First-principles data

With DFT-r2SCAN, we obtain for tetragonal SrRhIrSn2 (P4/nmm) a Fermi-level density of states of 0.47 per eV per atom.